Computed values

When the lanthanum silver tin telluride LaAgSn2Te4 (P2/m) is calculated with r²SCAN+rVV10, the formation energy relative to the convex hull is 103 meV/atom, the cohesive energy E_c is 3.70 eV per atom, the theoretical density is 6.49 g/cc and the ΔE_f with SOC is -0.644 eV per atom. We ran r²SCAN shifted to the HSE06 gap on the barium fluoride BaF3 (P21/m) and found that its refractive index along the b axis at 589 nm is 1.53, its n at 589 nm along the indicatrix axis 31° from the crystallographic c axis is 1.54 and its index of refraction at 589 nm along a principal axis tilted 36° from a is 2.22. When CaSe2O5 (C2/c) is calculated with DFT-r2SCAN, the r2SCAN band gap without spin-orbit coupling is 3.94 eV. When CaCdAsCl (R-3m) (at the lattice parameters of CaZnAsCl) is calculated with PET-OMAD-S+D3(BJ) (machine-learned potential), the lowest optical phonon frequency at Γ (imaginary shown as negative) is 59.55 cm⁻¹. When CaCo2Ga (R-3m) is calculated with DFT-r2SCAN, the Ca 3d PDOS at E_F (states/eV/Ca atom) is 0.11, the Co 3d PDOS at E_F (states/eV/Co atom) is 0.39, the Ga 4s PDOS at E_F (states/eV/Ga atom) is 0.026 and the Ga 4p PDOS at E_F (states/eV/Ga atom) is 0.39. We ran DFT-r2SCAN on V4Cr intermetallic (R-3m) (-2% uniaxial deformation along [0001]) and found that its a-axis lattice constant is 4.196 angstrom, its lattice parameter c is 12.58 angstrom, its theoretical density is 6.644 g/cc, its mean NN distance is 2.484 angstrom, its d_min(V–first shell) is 2.440 angstrom and its maximum distance from V to its first-shell neighbors is 2.927 angstrom. When AgAl3As2Te2 (P-4m2) (-1.6% (100) biaxial strain) is calculated with DFT-r2SCAN, the lowest optical phonon frequency at Γ (imaginary shown as negative) is 30.48 cm⁻¹. We ran DFT-r2SCAN on Ta6Nb3Mo intermetallic (P21/m) and found that its Ta 5d electron count per atom (filled states) is 4.0, its occupied Ta 5d band center relative to the Fermi level is -1.77 eV, its Nb 4d electron count per atom (filled states) is 4.3, its occupied Nb 4d band center relative to the Fermi level is -1.72 eV, its Mo 4d electron count per atom (filled states) is 5.3 and its occupied Mo 4d band center relative to the Fermi level is -1.98 eV. When TaMnIrAl intermetallic (F-43m) is calculated with DFT-r2SCAN, the Ta root mean square displacement (1D RMSD) at 298 K is 0.049 angstrom, the Mn root mean square displacement (1D RMSD) at 298 K is 0.055 angstrom, the Ir root mean square displacement (1D RMSD) at 298 K is 0.049 angstrom and the Al root mean square displacement (1D RMSD) at 298 K is 0.063 angstrom. When BeMg2ZnSeTe3 (Amm2) is calculated with DFT-PBEsol (remark: without LO-TO splitting), the highest-frequency Γ mode without LO–TO splitting is 451 cm⁻¹. We ran DFT-r2SCAN on NbMo2Al intermetallic (Ama2) (at the lattice parameters of WMo2Al) and found that its electron-phonon coupling parameter is 0.665 and its electron mean free path (EMFP) at 300 K is 2.394 nm. When Mg2ZrIn intermetallic (C2/m) is calculated with SevenNet-0 (machine-learned potential), the atomic volume is 22 Å³ per atom. When AgMg(110) on B-ended Ta2B(001) (CuAl2 structure) is calculated with r²SCAN+rVV10, the work of separation is 2.63 J/m2, the metal–substrate work of adhesion W_a (not exceeding 2σ_metal) is 2.18 J/m2, the equilibrium contact angle is 0 ° and the interface distance d_int is 1.84 angstrom. When Ca3Au8In (R3m) is calculated with DFT-r2SCAN, the Ca 3d PDOS at E_F (states/eV/Ca atom) is 0.37, the Au 5d PDOS at E_F (states/eV/Au atom) is 0.11, the In 5s PDOS at E_F (states/eV/In atom) is 0.078 and the In 5p PDOS at E_F (states/eV/In atom) is 0.90. We ran DFT-HSE06 on LaBi2O4I (P4/mmm) and found that its high-frequency dielectric constant is 5.74, its index of refraction (n) is 2.40, its Δn is 0.229, its below-gap reflectance is 0.169 and its α_el is 23.0 Å³ per formula unit. We ran r²SCAN+rVV10 on C16H13ClO2 (P21) and found that its enthalpy of formation is -0.1 eV per atom.